First-principles data

K2CrF6 (space group P63mc, hexagonal)
functional: r2SCAN+rVV10
unit-cell volume: 250.7 Å³
number of atoms in the cell: 18

NiMn (space group R-3m, rhombohedral)
functional: PBEsol
remark: doubtful
unit cell volume (hexagonal axes): 62.15 Å³
number of atoms in the cell: 6
volume per atom: 10.36 Å³

C4H14Cl2N2S2Te (space group P-1, triclinic)
functional: r2SCAN+rVV10
unit cell volume (50 atoms): 596.0 Å³

Ti3S4SeTe (space group P3m1, trigonal)
functional: rev-vdW-DF2
unit cell volume (9 atoms): 183.4 Å³
volume per atom: 20.38 Å³

Ba2ZrO2Se2 (space group I4/mmm, tetragonal)
functional: PBEsol
unit cell volume: 303.8 Å³
number of atoms in the cell: 14
volume per atom: 21.70 Å³

FeSO4 (space group Pnma)
functional: HSEsol
volume of the conventional unit cell (24 atoms): 278.4 Å³

Na2BaSrSb2 (space group P-4m2, tetragonal)
functional: PBEsol
unit cell volume: 227.5 Å³
number of atoms in the cell: 6

Be2Zn3CdSe2Te4 (space group C2, monoclinic)
functional: PBEsol
unit cell volume: 597.3 Å³
number of formula units Z: 2
volume per atom: 24.89 Å³

GeSn2Se2Te (space group Fmm2)
functional: PET-OMat-S (machine-learned potential)
unit cell volume (Z = 4): 670.0 Å³

BaTiOF4 (space group Pbcm, orthorhombic)
functional: r2SCAN
unit-cell volume: 391.7 Å³
number of atoms in the cell: 28
volume per atom: 13.99 Å³

Ir2ZnB2 (space group I4/mmm, tetragonal)
functional: WC
cell volume V: 110.2 Å³
number of formula units Z: 2
volume per atom: 11.03 Å³

Cs2FeSbSe4 (space group C2/m, monoclinic)
functional: r2SCAN+rVV10
volume of the conventional unit cell (32 atoms): 1197 Å³